Calculated properties

When CrSnVO6 in P42nm is calculated with r2SCAN+U, the Vzz(Cr) is -0.82 ×10²¹ V/m², the EFG asymmetry (Cr) is 0.62, the Cr quadrupolar coupling magnitude is 2.99 MHz, the highest nuclear quadrupole resonance frequency of chromium is 1.59 MHz, the Vzz(Sn) is -3.78 ×10²¹ V/m² and the EFG asymmetry (Sn) is 0.30.